DFT results

formula  space group  theory  remark  result  expt.
Li3NbSe4  Pmn21  r2SCAN+rVV10  -  density 3.58 g/cm³; cohesive energy 3.93 eV/atom  -
tetragonal La2Pt3AgAs4  P-4m2  r2SCAN  -  density 10.4 g/cm³  -
amorphous silicon lanthanum oxynitride (La/(Si+La) = 0.48, N/(N+O) = 0.06)  -  a learned potential  -  density 4.518 g/cm³; number density 67.974 atoms/nm³; mean coordination of the cations 5.558  -
GeZr2TiO8  Cmm2  HSE06  -  density 5.308 g/cm³; mean distance to the nearest neighbour 1.945 Å; lattice constant a 6.603 Å; lattice constant b 6.610 Å; lattice constant c 6.178 Å; mean distance from the Ge site to its 6 nearest neighbours 1.918 Å  -
VGa4  Im-3m  PBEsol  -  density 5.800 g/cm³; mean distance to the nearest neighbour 2.484 Å; lattice constant a 5.737 Å; mean distance from the V site to its 8 nearest neighbours 2.484 Å  -
monoclinic Rb3Bi3Te2SSe3  Cm  r2SCAN  -  density 5.728 g/cm³; mean distance to the nearest neighbour 3.052 Å; lattice constant a 7.589 Å; lattice constant b 13.18 Å; lattice constant c 8.554 Å; β of the conventional cell 107.5 °  -
monoclinic LaSiF7  P21/m  r2SCAN  -  density 4.13 g/cm³  -
monoclinic CdZn2O3  Cc  r2SCAN  -  density 6.13 g/cm³; energy above competing phases 46 meV/atom; cohesive energy 3.53 eV/atom  -
orthorhombic FeSiB  Cmcm  r2SCAN  -  density 5.26 g/cm³; energy above competing phases 292 meV/atom; cohesive energy 5.11 eV/atom; states at Fermi level 0.33 per eV per atom  -
monoclinic Mg3NiGa3  C2/m  r2SCAN  -  density 4.55 g/cm³; energy above competing phases 33 meV/atom; cohesive energy 2.84 eV/atom; states at Fermi level 0.33 per eV per atom  -
amorphous Hf0.59Al0.18Zr0.18Ti0.05O1.91  -  r2SCAN+rVV10  a learned potential made the glass  density 7.60 g/cm³  -
orthorhombic Cs2Ba2HfNb2O10  Fmm2  r2SCAN  -  density 6.43 g/cm³; energy above competing phases 0 meV/atom; cohesive energy 6.20 eV/atom  -
BaBiAlSe4  P21/m  r2SCAN+rVV10  -  density 5.68 g/cm³  -
tetragonal Mg6CrVO8  P4/mmm  r2SCAN+U  -  density 4.09 g/cm³  -
cubic ordered Ti3In0.5Ga0.5  Pm-3  r2SCAN  -  density 5.71 g/cm³  -
Mg4HfN4  P2/m  r2SCAN  -  density 4.85 g/cm³; energy above competing phases 252 meV/atom; cohesive energy 4.60 eV/atom  -
triclinic LaAl4Si3  P-1  r2SCAN  -  density 3.28 g/cm³; cohesive energy 4.24 eV/atom; states at Fermi level 0.226 per eV per atom  -
Ni6Ag2SnPb11  Pm  r2SCAN  -  density 11.01 g/cm³; mean distance to the nearest neighbour 2.735 Å; lattice constant a 7.747 Å; lattice constant b 4.432 Å; lattice constant c 13.27 Å; β of the conventional cell 101.0 °  -
Ir2Si3  P21/m  r2SCAN  -  density 10.72 g/cm³; energy above competing phases 74 meV/atom; cohesive energy 6.26 eV/atom; states at Fermi level 0.14 per eV per atom  -
Y4CuTe3  Cmmm  HSE06  -  density 5.97 g/cm³; energy above competing phases 46 meV/atom  -
Li4AsN3  Ibca  r2SCAN  -  density 3.18 g/cm³; energy above competing phases -3 meV/atom; cohesive energy 3.49 eV/atom  -
trigonal YSc2C2  P-3m1  r2SCAN  -  density 3.682 g/cm³; mean distance to the nearest neighbour 2.306 Å; mean distance from Y to its 3 nearest neighbours 2.581 Å; mean distance from Sc to its 3 nearest neighbours 2.237 Å  -
orthorhombic ordered Sc0.75Ga0.25N  Pmn21  r2SCAN  -  density 4.72 g/cm³; energy above competing phases 48 meV/atom; cohesive energy 6.01 eV/atom  -
hcp Fe  -  r2SCAN  -  density 7.62 g/cm³; energy above competing phases 168 meV/atom; cohesive energy 4.50 eV/atom; states at Fermi level 1.04 per eV per atom  density 8.28 g/cm³ (ϵ (hcp), 300 K, high-pressure phase, extrapolated to zero pressure); Fe (Im-3m): cohesive energy 4.28 eV per atom